First-principles data

Task: estimate the DFT-HSE06 result for monoclinic Li3GaF6.
Answer: computed least direct gap 9.14 eV and computed band gap with spin-orbit coupling 9.14 eV

Q: What does DFT-HSE06 give for the zinc beryllium telluride ZnBe2Te3 (#9)?
A: The computed least direct gap is 3.11 eV, the density is 5.29 g/cm³ and the energy above competing phases is 14 meV/atom.

Q: What does DFT-HSE06 give for the sodium lithium palladium fluoride NaLiPd2F6 (#146)?
A: The computed least direct gap is 3.88 eV.

Q: What does B3LYP give for ZrGeTe4 (#36) (remark: it relaxed far from the starting structure)?
A: The computed least direct gap is 1.76 eV.

Task: estimate the DFT-HSE06 result for the rubidium manganese gallium fluoride RbMnGaF6 (#149).
Answer: computed least direct gap 5.08 eV

Q: What does DFT-HSE06 give for C15H17O4P (#4)?
A: The computed least direct gap is 3.95 eV and the computed band gap with spin-orbit coupling is 3.72 eV.

Task: estimate the DFT-HSE06 result for HgC10N2H8Br2 (#65).
Answer: computed least direct gap 3.02 eV, computed band gap with spin-orbit coupling 2.56 eV and computed least direct gap with spin-orbit coupling 2.96 eV

Task: estimate the DFT-HSE06 result for Fr2KAuF6 (Fm-3m).
Answer: computed least direct gap 3.08 eV and computed band gap with spin-orbit coupling 2.98 eV